Calculated properties

HSE06 predicts that a N$_\text{O}$ center in F$_{2}$NaO$_{2}$V (P2$_{1}$) (site 2a at 0.41 0.51 0.86) has a charge-state transition level (3+/2+) referenced to the VBM of 1.93 eV, a charge-state transition level (3+/2+) under the CBM of 1.93 eV, a charge-state transition level (2+/1+) referenced to the VBM of 2.52 eV and a charge-state transition level (2+/1+) under the CBM of 1.34 eV.
DD-RSH-CAM gives a Mo$_\text{As}$ center in As$_{2}$Ba$_{3}$O$_{8}$ (R$\bar{3}$m) a charge-state transition level (1+/0) referenced to the VBM of 5.51 eV, a charge-state transition level (1+/0) under the CBM of 2.80 eV, a charge-state transition level (0/1-) referenced to the VBM of 6.79 eV and a charge-state transition level (0/1-) under the CBM of 1.53 eV.
r²SCAN+rVV10 with HSE06 band edges gives a Ca$_\text{Na}$ center in AuNa$_{2}$Sb (Cmcm) (remark: further charges may be stable) a charge-state transition level (1+/0) referenced to the VBM of 0.66 eV and a charge-state transition level (1+/0) under the CBM of 0.01 eV.
DD-RSH-CAM predicts that a Va$_\text{Bi}$ center in B$_{2}$BiFO$_{4}$ (P3$_{2}$) has a charge-state transition level (1-/3-) referenced to the VBM of 3.04 eV and a charge-state transition level (1-/3-) under the CBM of 4.36 eV.
HSE06 predicts that a Te$_\text{Cd}$ center in CdTe$_{2}$Zn (R3m) (remark: further charges may be stable) has a charge-state transition level (2+/1+) referenced to the VBM of 0.19 eV, a charge-state transition level (2+/1+) under the CBM of 1.50 eV, a charge-state transition level (1+/0) referenced to the VBM of 0.50 eV, a charge-state transition level (1+/0) under the CBM of 1.19 eV, a charge-state transition level (0/2-) referenced to the VBM of 1.27 eV and a charge-state transition level (0/2-) under the CBM of 0.42 eV.
HSE06 predicts that a Rh$_\text{Si}$ center in a-SiO$_{2}$ (mean over sites) (remark: this method failed its lab check; a learned potential made the glass; HSE06 spreads holes too much in silica) has a charge-state transition level (1+/0) referenced to the VBM of 1.44 eV, a charge-state transition level (1+/0) under the CBM of 6.06 eV, a charge-state transition level (0/1-) referenced to the VBM of 3.52 eV, a charge-state transition level (0/1-) under the CBM of 3.97 eV, a charge-state transition level (1-/2-) referenced to the VBM of 5.88 eV and a charge-state transition level (1-/2-) under the CBM of 1.61 eV.
HSE06 gives a Sr$_\text{i}$ center in AlF$_{5}$Sr (P2$_{1}$/c) (remark: further charges may be stable) a charge-state transition level (2+/1+) referenced to the VBM of 8.53 eV, a charge-state transition level (2+/1+) under the CBM of 1.29 eV, a charge-state transition level (1+/0) referenced to the VBM of 9.34 eV and a charge-state transition level (1+/0) under the CBM of 0.48 eV.
HSE06 predicts that Dy on Cd's site in AgCd2AlS4 (I-42m) (remark: 4f levels left out) has a charge-state transition level (1+/0) referenced to the VBM of 2.43 eV and a charge-state transition level (1+/0) under the CBM of 0.04 eV.